First-principles data

Formula, Symmetry, Case, Functional, Remark, Result
(110)-oriented tetragonal ThNiSi surface, No. 109, 7.1 Å film, HSE06, doubtful: it includes the strain energy of another functional's geometry, surface energy γ 1.63 J/m2
orthorhombic La2CoCuAu, No. 63, -, r2SCAN, -, N(EF) 0.81 per eV per atom
rhombohedral CaLa2ZrO6, No. 146, -, r2SCAN, -, electron effective mass 8.70 m0
LaRhSiO, P4/nmm, -, r2SCAN, -, magnetic moment 0.00 Bohr magnetons per atom
orthorhombic La2Pt8As, No. 38, -, r2SCAN, -, n(As 4s) per atom summed over filled states 1.5; band center ε_4s − EF of occupied As states -12.69 eV; n(As 4p) per atom summed over filled states 3.5; band center ε_4p − EF of occupied As states -5.23 eV
amorphous Si78Y22 oxynitride with 33% N, -, -, r2SCAN+rVV10, a learned potential made the glass, density 3.301 g/cm³; tensile modulus 123.281 GPa; average cation coordination 4.526; bond length averaged over all bonds 1.880 Å; formation energy per atom (E_form) -2.468 eV/atom
tetragonal BiOBr, -, -, G0W0+BSE, -, 50th-percentile optical transition energy 5.481 eV
orthorhombic GeSbTe, No. 52, -, r2SCAN+rVV10, -, shear modulus G 12.5 GPa; tensile modulus 32.0 GPa; lateral contraction ratio ν 0.28; density 5.50 g/cm³; B 21.4 GPa; universal elastic anisotropy (AU) 2.0
P42/nmc ZrO2(101) on R-3m Ca2PI(0001), -, -, r2SCAN+rVV10, -, ideal work of separation 0.21 J/m2; shortest nearest-neighbour distance across the interface 3.14 Å; dipole potential step across the interface 0.50 eV
trigonal Y2Pt6B, No. 164, -, r2SCAN, -, reflectance at 450 nm 53 %; reflectance at 550 nm 49 %; reflectance at 633 nm 53 %; reflectance at 650 nm 53 %
rhombohedral LiSc3Pa3S8, No. 166, -, r2SCAN, -, formation energy per atom -1.95 eV/atom
cubic SrO (100) covered by cubic Ni (100), -, -, r2SCAN+rVV10 with HSE06 band edges, this method failed a lab check: a barrier's change between two metals on one substrate, Schottky barrier Φn 1.69 eV; Schottky barrier Φp 3.08 eV